Q: What does r²SCAN give for CoIrB4 [Pmm2, No. 25]?
A: The magnetic moment per formula unit is 0.00 μB.

Task: estimate the PBEsol result for CsCl-type TiBe.
Answer: magnetic moment per formula unit 0.00 μB

Task: estimate the r2SCAN+rVV10 result for LuAlCl6 [C2/c, No. 15].
Answer: magnetic moment per formula unit 0.00 μB

Task: estimate the r²SCAN result for SrLa3Zn2 [P4/mmm, No. 123].
Answer: magnetic moment per formula unit 0.00 μB